Calculated properties

trigonal ZrSeS (P3m1) / r2SCAN+rVV10 shifted to the HSE06 gap / refractive index at 589 nm (across c): 4.65 / refractive index at 589 nm (along c): 3.33